{"formula": "AuIr2Zn8", "sg": "Cmmm", "xc": "r2SCAN meta-GGA", "maximum ρλ over the transport axes [×10⁻¹⁶ Ω m²]": 19.6}
{"formula": "NaAgRhCl6", "sg": "P-31c", "xc": "r2SCAN meta-GGA", "maximum ρλ over the transport axes [×10⁻¹⁶ Ω m²]": 108, "degree of spin polarization of the current [%]": -99}
{"formula": "CuRaS3", "sg": "P2_1", "xc": "r2SCAN+rVV10", "maximum ρλ over the transport axes [×10⁻¹⁶ Ω m²]": 83.9}